First-principles data

Formula; Space group; Case; Method; Remark; Result
aktashite (Cu6Hg3As4S12); -; Se substitutional on As, 9b site (0.17, 0.12, 0.99), under growth conditions most favorable to the defect; r2SCAN with HSE06 band edges; further charges may be stable; "formation energy with Fermi level at valence band top (charge +1) 1.25 eV; formation energy with Fermi level at valence band top (charge 0) 1.73 eV; formation energy with Fermi level at valence band top (charge -1) 2.42 eV; formation energy with Fermi level at valence band top (charge -2) 3.52 eV; formation energy with Fermi level at valence band top (charge -3) 4.60 eV"
Cu2HgSiSe2S2; Fmm2; F on S's site, in the growth that favours it most; r2SCAN with HSE06 band edges; -; "formation energy with Fermi level at valence band top (charge +1) 0.27 eV; formation energy with Fermi level at valence band top (charge 0) 1.53 eV; formation energy with Fermi level at valence band top (charge -1) 2.46 eV"
cinnabar-type HgSe; P3221; Hg self-interstitial, growth conditions giving the lowest defect formation energy; r2SCAN+rVV10 with HSE06 band edges; further charges may be stable; "formation energy with Fermi level at valence band top (charge +2) -0.52 eV; formation energy with Fermi level at valence band top (charge +1) 0.84 eV; formation energy with Fermi level at valence band top (charge 0) 2.21 eV"
α-NaSbS2; -; S antisite on the Sb site, growth conditions giving the lowest defect formation energy; r2SCAN with HSE06 band edges; further charges may be stable; "formation energy with Fermi level at valence band top (charge +1) 0.57 eV; formation energy with Fermi level at valence band top (charge 0) 0.74 eV; formation energy with Fermi level at valence band top (charge -1) 0.87 eV"
CuMgVO4; Cmcm; V vacancy, in the growth that favours it most; r2SCAN with HSE06 band edges; -; formation energy with Fermi level at valence band top (charge -3) 6.50 eV
Sr2Sn; Pnma; Sb substitutional on Sn, growth conditions giving the lowest defect formation energy; r2SCAN with HSE06 band edges; -; "formation energy with Fermi level at valence band top (charge +1) -0.38 eV; formation energy with Fermi level at valence band top (charge 0) 0.20 eV"
Hf2ON2; I4/mmm; H interstitial, growth conditions giving the lowest defect formation energy; r2SCAN with HSE06 band edges; -; "formation energy with Fermi level at valence band top (charge +1) -0.37 eV; formation energy with Fermi level at valence band top (charge -1) 4.25 eV"
CuAl3P2Se2; P-4m2; P antisite on the Se site, growth conditions giving the lowest defect formation energy; r2SCAN with HSE06 band edges; -; "formation energy with Fermi level at valence band top (charge 0) 1.10 eV; formation energy with Fermi level at valence band top (charge -1) 1.53 eV"
Li3SbO4; P2/c; C substitutional on O, Wyckoff site 4g, x = 0.28, y = 0.4, z = 0.51, growth conditions minimizing the defect's E_form; r2SCAN with HSE06 band edges; further charges may be stable; "formation energy with Fermi level at valence band top (charge +4) -4.28 eV; formation energy with Fermi level at valence band top (charge +1) 2.86 eV; formation energy with Fermi level at valence band top (charge 0) 5.56 eV; formation energy with Fermi level at valence band top (charge -1) 8.61 eV"
Sr3P4; Fdd2; Se on P's site, site 16b at 0.09 0.17 0.99, in the growth that favours it most; r2SCAN+rVV10 with HSE06 band edges; -; "formation energy with Fermi level at valence band top (charge +1) 0.54 eV; formation energy with Fermi level at valence band top (charge 0) 1.12 eV; formation energy with Fermi level at valence band top (charge -1) 2.11 eV"
Ag2SnSeS2; Cmc21; H interstitial, growth conditions giving the lowest defect formation energy; r2SCAN+rVV10 with HSE06 band edges; further charges may be stable; "formation energy with Fermi level at valence band top (charge +1) 0.35 eV; formation energy with Fermi level at valence band top (charge -1) 2.35 eV"
ordered W0.875Mo0.125Se2; P-6m2; Se antisite on the W site, 3k site at (0.83, 0.17, 0.5), growth conditions most favorable to the defect; r2SCAN+rVV10 with HSE06 band edges; -; "formation energy with Fermi level at valence band top (charge +1) 2.85 eV; formation energy with Fermi level at valence band top (charge 0) 2.91 eV; formation energy with Fermi level at valence band top (charge -1) 3.72 eV; formation energy with Fermi level at valence band top (charge -2) 5.11 eV"
NaLi3SiO4; I41/a; Al substitutional on Si, growth conditions giving the lowest defect formation energy; r2SCAN with HSE06 band edges; further charges may be stable; "formation energy with Fermi level at valence band top (charge +1) 1.63 eV; formation energy with Fermi level at valence band top (charge -1) 3.07 eV"
wolframite-type MgWO4; -; Cl substitutional on O, Wyckoff site 4g, x = 0.28, y = 0.39, z = 0.06, growth conditions minimizing the defect's E_form; r2SCAN with HSE06 band edges; further charges may be stable; "formation energy with Fermi level at valence band top (charge +1) -1.50 eV; formation energy with Fermi level at valence band top (charge 0) 2.24 eV"
Dy2O3; P-3m1; C on O's site, site 1a at 0 0 0, in the growth that favours it most; r2SCAN with HSE06 band edges; further charges may be stable; formation energy with Fermi level at valence band top (charge -2) 9.31 eV
ScGa3N4; Cm; Zr on Sc's site, in the growth that favours it most; r2SCAN with HSE06 band edges; further charges may be stable; "formation energy with Fermi level at valence band top (charge +1) -2.03 eV; formation energy with Fermi level at valence band top (charge 0) 1.33 eV"
Ruddlesden-Popper SrLa2Al2O7; I4/mmm; N on O's site, site 4e at 0 0 0.3, in the growth that favours it most; r2SCAN with HSE06 band edges; further charges may be stable; "formation energy with Fermi level at valence band top (charge +3) -1.26 eV; formation energy with Fermi level at valence band top (charge 0) 1.81 eV; formation energy with Fermi level at valence band top (charge -1) 3.70 eV"
Na2Te2O5; C2/c; F substitutional on O, at (0.15, 0.5, 0.25), Wyckoff 8f, defect E_form minimized over allowed chemical potentials; r2SCAN with HSE06 band edges; -; "formation energy with Fermi level at valence band top (charge +1) -1.10 eV; formation energy with Fermi level at valence band top (charge 0) 1.83 eV; formation energy with Fermi level at valence band top (charge -1) 4.22 eV"
Li4SeO5; C2/c; Tm substitutional on Li, at (0.11, 0.17, 0.44), Wyckoff 8f, defect E_form minimized over allowed chemical potentials; r2SCAN with HSE06 band edges; further charges may be stable; "formation energy with Fermi level at valence band top (charge +2) -1.21 eV; formation energy with Fermi level at valence band top (charge +1) 1.31 eV; formation energy with Fermi level at valence band top (charge 0) 3.76 eV"
ordered W0.5Mo0.5S2; P-6m2; H interstitial, growth conditions giving the lowest defect formation energy; r2SCAN+rVV10 with HSE06 band edges; further charges may be stable; "formation energy with Fermi level at valence band top (charge +1) 1.38 eV; formation energy with Fermi level at valence band top (charge 0) 2.28 eV"
alpha-Si3N4; -; Sb substitutional on Si, Wyckoff 6c, x = 0.08, y = 0.51, z = 0, in the chemical potential limit that most favors the defect; r2SCAN with HSE06 band edges; -; "formation energy with Fermi level at valence band top (charge +1) 1.92 eV; formation energy with Fermi level at valence band top (charge 0) 5.43 eV; formation energy with Fermi level at valence band top (charge -1) 8.17 eV; formation energy with Fermi level at valence band top (charge -2) 13.64 eV; formation energy with Fermi level at valence band top (charge -3) 19.63 eV"
C14H10N6S4Zn; P21212; C vacancy, Wyckoff 4c, x = 0.1, y = 0.3, z = 0.12, at equilibrium with the competing phases the host would decompose into; r2SCAN+rVV10 with HSE06 band edges; further charges may be stable; "formation energy with Fermi level at valence band top (charge +1) 0.05 eV; formation energy with Fermi level at valence band top (charge 0) 0.53 eV; formation energy with Fermi level at valence band top (charge -2) 6.23 eV"
InAsS3; Pnma; N substitutional on S, Wyckoff 4c, x = 0.32, y = 0.25, z = 0.2, in the chemical potential limit that most favors the defect; r2SCAN+rVV10 with HSE06 band edges; -; "formation energy with Fermi level at valence band top (charge +1) 1.92 eV; formation energy with Fermi level at valence band top (charge 0) 3.53 eV; formation energy with Fermi level at valence band top (charge -1) 3.68 eV"
Pa3Rh3Sb4; I-43d; Se on Sb's site, in the growth that favours it most; r2SCAN with HSE06 band edges; further charges may be stable; "formation energy with Fermi level at valence band top (charge +1) 0.20 eV; formation energy with Fermi level at valence band top (charge 0) 1.09 eV"
Hg3Se2Cl2; I213; N substitutional on Se, growth conditions giving the lowest defect formation energy; r2SCAN+rVV10 with HSE06 band edges; -; "formation energy with Fermi level at valence band top (charge +3) 2.10 eV; formation energy with Fermi level at valence band top (charge +2) 2.16 eV; formation energy with Fermi level at valence band top (charge 0) 4.05 eV; formation energy with Fermi level at valence band top (charge -1) 5.63 eV"
K2AgSb3O9; Pn-3; Ag vacancy, growth conditions giving the lowest defect formation energy; r2SCAN with HSE06 band edges; further charges may be stable; "formation energy with Fermi level at valence band top (charge 0) 0.92 eV; formation energy with Fermi level at valence band top (charge -1) 2.14 eV"
monoclinic RbTaO3; -; vanadium substitutional on Ta, 4i site at (0.26, 0, 0.7), under the growth conditions most favorable for the defect; r2SCAN with HSE06 band edges; further charges may be stable; "formation energy with Fermi level at valence band top (charge -1) 4.16 eV; formation energy with Fermi level at valence band top (charge -2) 8.80 eV"
SrMg2As2; P-3m1; C substitutional on As, growth conditions giving the lowest defect formation energy; r2SCAN+rVV10 with HSE06 band edges; further charges may be stable; "formation energy with Fermi level at valence band top (charge +1) 2.79 eV; formation energy with Fermi level at valence band top (charge 0) 2.32 eV; formation energy with Fermi level at valence band top (charge -1) 2.83 eV"
NH4CsF2; Pnma; S substitutional on N, in equilibrium with the competing phases the host would decompose into; r2SCAN with HSE06 band edges; -; "formation energy with Fermi level at valence band top (charge +1) -2.78 eV; formation energy with Fermi level at valence band top (charge -1) 7.07 eV"
2H-WS2; P63/mmc; Zn substitutional on W, growth conditions giving the lowest defect formation energy; r2SCAN+rVV10 with HSE06 band edges; further charges may be stable; "formation energy with Fermi level at valence band top (charge +2) 5.07 eV; formation energy with Fermi level at valence band top (charge +1) 4.65 eV; formation energy with Fermi level at valence band top (charge 0) 4.31 eV; formation energy with Fermi level at valence band top (charge -1) 4.63 eV; formation energy with Fermi level at valence band top (charge -2) 5.69 eV"
YCuOSe; P4/nmm; N substitutional on O, growth conditions giving the lowest defect formation energy; r2SCAN with HSE06 band edges; -; "formation energy with Fermi level at valence band top (charge 0) 2.81 eV; formation energy with Fermi level at valence band top (charge -1) 2.85 eV"
spinel Sn3N4; -; Sn vacancy, 16d site (0.5, 0.5, 0.5), in equilibrium with the host's decomposition products; r2SCAN with HSE06 band edges; further charges may be stable; "formation energy with Fermi level at valence band top (charge -2) 10.61 eV; formation energy with Fermi level at valence band top (charge -3) 12.37 eV"